Computed values

We ran PET-MAD-S 1.6 (machine-learned potential) on Pb2Cd2S3Se in R-3m and found that its unit cell volume (hexagonal axes) is 572.9 Å³, its number of formula units Z is 3 and its volume per atom is 23.87 Å³.

When C$_8$H$_6$S$_2$ in P2$_1$/c is calculated with r2SCAN+rVV10, the volume of the conventional unit cell is 367.4 Å³, the number of atoms in the cell is 32 and the volume per atom is 11.48 Å³.

When CuSnSi$_2$O$_6$ in R$\bar{3}$ is calculated with rev-vdW-DF2, the unit cell volume (hexagonal axes) is 645.0 Å³ and the number of formula units Z is 6.

When trigonal AlInWO6 in No. 149 is calculated with PET-OMat-S (machine-learned potential), the unit cell volume is 98.60 Å³ and the number of formula units Z is 1.

We ran PET-MAD-S 1.6 (machine-learned potential) on SnCSi6 in I212121 and found that its unit cell volume is 587.9 Å³ and its number of formula units Z is 4.

When BaLaAuO4 in I4mm is calculated with PBEsol, the unit cell volume (Z = 2) is 220.2 Å³.

When TaMoAu in Cmmm is calculated with vdW-DF-cx, the volume of the conventional unit cell is 198.5 Å³ and the number of atoms in the cell is 12.

When SrMgPd6 in P4/mmm is calculated with PET-MAD-S 1.6 (machine-learned potential), the unit cell volume (Z = 1) is 134.9 Å³.

We ran r2SCAN on Ni$_6$Ag$_3$Cd$_2$In$_{13}$ in P3m1 and found that its unit cell volume (Z = 1) is 472.3 Å³.

When WMoC2 in P-6m2 is calculated with r2SCAN, the unit cell volume is 41.52 Å³, the number of formula units Z is 1 and the volume per atom is 10.38 Å³.

We ran r2SCAN on BaLa$_2$SnO$_6$ in R3 and found that its unit cell volume (hexagonal axes) is 507.1 Å³ and its number of formula units Z is 3.

When Mg$_8$PbSi$_3$ in Pm$\bar{3}$m is calculated with PBEsol, the unit cell volume (12 atoms) is 268.0 Å³.

When Y$_3$MoN$_5$ in I4/mcm is calculated with r2SCAN, the conventional cell volume is 484.9 Å³ and the number of formula units Z is 4.

When CaCl$_3$F$_{12}$ in R3c is calculated with r2SCAN, the unit cell volume (hexagonal axes) is 1647 Å³, the number of atoms in the cell is 96 and the volume per atom is 17.16 Å³.

We ran PBE on Cu3Au-type Pt$_3$Sn and found that its conventional cell volume is 66.96 Å³, its number of formula units Z is 1 and its volume per atom is 16.74 Å³.

When In$_6$Te$_3$SeS$_4$ in P1 is calculated with PET-OMat-S (machine-learned potential), the unit cell volume (14 atoms) is 376.7 Å³ and the volume per atom is 26.91 Å³.

We ran AM05 on zinc-blende GaSb in F-43m and found that its cell volume (8 atoms) is 230.2 Å³.

When sternbergite (AgFe$_2$S$_3$) in Cmce is calculated with r2SCAN, the volume of the conventional unit cell is 988.3 Å³ and the number of atoms in the cell is 48.

When MoNi$_2$Al in Fm$\bar{3}$m is calculated with WC, the cell volume (16 atoms) is 201.5 Å³.

When Sb$_2$STe$_2$ in Pm is calculated with HSE06+D3, the volume of the unit cell (10 atoms) is 306.9 Å³.

We ran r2SCAN on Ti2Pt2InSb in I-42d and found that its unit cell volume is 475.0 Å³ and its number of atoms in the cell is 24.

We ran PBEsol on Ni$_2$AuSn$_4$ in R$\bar{3}$m and found that its unit cell volume (hexagonal axes) is 407.7 Å³ and its number of atoms in the cell is 21.

When Li$_2$PtH$_2$ in I4/mmm is calculated with r2SCAN, the volume of the conventional unit cell is 98.40 Å³ and the number of atoms in the cell is 10.

We ran PBE on LuTiH$_4$ in P4/mmm and found that its cell volume is 52.55 Å³, its number of atoms in the cell is 6 and its volume per atom is 8.758 Å³.

When Te in I4/mmm is calculated with PBE, the cell volume V (6 atoms) is 195.2 Å³.

When La2S3 in P-3m1 is calculated with r2SCAN, the unit cell volume (5 atoms) is 134.6 Å³.

We ran HSE06 on AuPd$_4$In in Cmmm (remark: doubtful: it relaxed to a cell whose proportions differ from the given one's by over 8%) and found that its volume of the conventional unit cell is 193.8 Å³ and its number of atoms in the cell is 12.

When tetragonal InGaAl2Sb4 in I-4 is calculated with r2SCAN, the unit cell volume (16 atoms) is 489.8 Å³.

We ran N12 on monoclinic Cd2Pb2SSeTe2 in Pm and found that its unit cell volume is 221.7 Å³ and its number of formula units Z is 1.

When Re$_3$Ir in P6$_3$/mmc is calculated with r2SCAN, the unit cell volume is 116.0 Å³ and the number of atoms in the cell is 8.

We ran PBE+U on Mn$_3$OF$_5$ in C2/m and found that its unit cell volume (Z = 4) is 472.0 Å³.

When rock-salt VN in Fm$\bar{3}$m is calculated with r2SCAN+rVV10, the unit cell volume is 69.10 Å³ and the number of formula units Z is 4.